PBEsol predicts that C1 Hf4 N3 [R-3m] has a unit-cell volume (hexagonal axes, Z = 3) of 277.4 Å³.
PET-OMat-S (machine-learned potential) predicts that Ag1 Sb1 Sn1 [R-3m] (remark: doubtful: it relaxed to a cell whose proportions differ from the given one's by over 8%) has a unit-cell volume (hexagonal axes, Z = 6) of 480.3 Å³.
PBE gives Al4 Ti1 [Immm] a unit-cell volume of 164.4 Å³, a number of formula units Z of 2 and a volume per atom of 16.44 Å³.
HSE06 gives Cu3 Li1 [Pm-3m] a unit-cell volume of 48.73 Å³ and a number of formula units Z of 1.
r2SCAN gives Ce1 Mg2 Ni1 [Cmcm] a unit-cell volume (16 atoms) of 344.5 Å³.
PET-OMat-S (machine-learned potential) gives Cd2 Mg1 Te3 [Cc] a unit-cell volume (Z = 4) of 856.9 Å³.
optB88-vdW predicts that Cr2 Mn1 Ta1 [F-43m] has a unit-cell volume of 206.0 Å³ and a number of atoms in the cell of 16.
optB88-vdW gives Ba4 Zn1 [I4/m] a unit-cell volume (10 atoms) of 493.7 Å³.
BLYP gives N4 Si1 Sn1 Zn2 [I-4] a unit-cell volume of 202.6 Å³ and a number of formula units Z of 2.
PET-OMat-S (machine-learned potential) gives Al4 Hf5 [P6_3/mcm] a unit-cell volume of 348.7 Å³ and a number of atoms in the cell of 18.
r2SCAN+rVV10 predicts that Cs2SnGeI6 [I4/m] has a unit-cell volume of 869.6 Å³ and a number of atoms in the cell of 20.
r2SCAN predicts that Pb1 Sn1 Te2 [R-3m] has a unit-cell volume (hexagonal axes, 24 atoms) of 806.3 Å³ and a volume per atom of 33.60 Å³.
LDA gives La1 Mg1 Ni2 P2 [P-3m1] a unit-cell volume of 91.20 Å³ and a number of atoms in the cell of 6.
r2SCAN gives Bi1 Np1 O6 Sr1 [P-31c] a unit-cell volume (Z = 2) of 299.5 Å³.
PBEsol gives stannite Cu2CdSnSe4 [I-42m] a unit-cell volume (16 atoms) of 383.9 Å³.
rev-vdW-DF2 predicts that Cd1 O6 Pb3 Zn2 [Cmm2] has a unit-cell volume (Z = 2) of 419.3 Å³.
r2SCAN+D3(BJ) predicts that Pt2 Se6 Te2 Ti1 Zr1 [Cm] has a unit-cell volume of 572.0 Å³ and a number of atoms in the cell of 24.
r2SCAN gives Co1 S1 [P6_3mc] a unit-cell volume of 71.68 Å³ and a number of atoms in the cell of 4.
r2SCAN+rVV10 predicts that Ag1 Br2 Cl1 Na2 [I4/mmm] has a unit-cell volume of 284.8 Å³ and a number of atoms in the cell of 12.
r2SCAN predicts that Fe1 Ge2 La1 [P-1] has a unit-cell volume (8 atoms) of 162.0 Å³ and a volume per atom of 20.25 Å³.
r2SCAN+U predicts that Co1 Hf1 O6 Pd2 [C2/m] has a unit-cell volume (Z = 4) of 454.8 Å³.
r2SCAN predicts that Ag2 La1 Pt3 [P6/mmm] has a unit-cell volume of 116.5 Å³ and a number of formula units Z of 1.
HSE03 gives La3Ni2N3Sb2 [I4/mmm] a unit-cell volume of 361.9 Å³ and a number of formula units Z of 2.
LDA gives La1 Os1 [P6_3/mmc] a unit-cell volume of 98.84 Å³ and a number of formula units Z of 2.
r2SCAN+SOC gives In2 Nb5 [C2/m] a unit-cell volume (14 atoms) of 266.0 Å³.
HSE06 gives Al1 Ge1 O5 Y1 [Pbam] a unit-cell volume (Z = 4) of 337.3 Å³ and a volume per atom of 10.54 Å³.
r2SCAN predicts that Li2 Na3 O6 Re1 [C2/m] has a unit-cell volume (24 atoms) of 248.6 Å³.
r2SCAN predicts that Mg8 S6 Se1 Te1 [I-42m] has a unit-cell volume (32 atoms) of 774.6 Å³.
r2SCAN gives CoNi2Cu [P4/mmm] a unit-cell volume of 43.04 Å³, a number of atoms in the cell of 4 and a volume per atom of 10.76 Å³.
HSE06+D3 gives AgI [I4/mmm] a unit-cell volume of 804.2 Å³ and a number of atoms in the cell of 28.
r2SCAN+rVV10 gives Al1 Bi1 F4 Se2 [Cmme] a unit-cell volume of 530.6 Å³ and a number of atoms in the cell of 32.
r2SCAN+rVV10 gives N1 Sb1 Sc1 [P4/nmm] a unit-cell volume (6 atoms) of 113.1 Å³.